{"formula": "Be₂SiO₄ (beryllium orthosilicate)", "sg": "I4̄2d, No. 122", "case": "temperature: 300", "xc": "Boltzmann equation in PET-MAD, on a structure that the potential relaxed and DFT didn't", "share of the lattice thermal conductivity that is tunnelling between modes at 300 K by the Boltzmann equation in a learned potential [%]": 0.93, "share of the heat-carrying phonons' scattering that is by four-phonon collisions at 300 K by the Boltzmann equation in a learned potential [%]": 1.9, "free path beyond which half of the heat is carried at 300 K by the Boltzmann equation in a learned potential [nm]": 126.1, "lattice thermal conductivity along a at 300 K by the Boltzmann equation in a learned potential [W/(m K)]": 89.63, "lattice thermal conductivity along b at 300 K by the Boltzmann equation in a learned potential [W/(m K)]": 89.63, "lattice thermal conductivity along c at 300 K by the Boltzmann equation in a learned potential [W/(m K)]": 88.56}
{"formula": "AlO₆TeY", "sg": "P312, No. 149", "case": "temperature: 300", "xc": "Boltzmann equation in PET-MAD, on a structure that the potential relaxed and DFT didn't", "share of the lattice thermal conductivity that is tunnelling between modes at 300 K by the Boltzmann equation in a learned potential [%]": 1.44, "share of the heat-carrying phonons' scattering that is by four-phonon collisions at 300 K by the Boltzmann equation in a learned potential [%]": 2.8, "free path beyond which half of the heat is carried at 300 K by the Boltzmann equation in a learned potential [nm]": 47.0, "lattice thermal conductivity along a at 300 K by the Boltzmann equation in a learned potential [W/(m K)]": 13.41, "lattice thermal conductivity along b at 300 K by the Boltzmann equation in a learned potential [W/(m K)]": 13.41, "lattice thermal conductivity along c at 300 K by the Boltzmann equation in a learned potential [W/(m K)]": 11.16}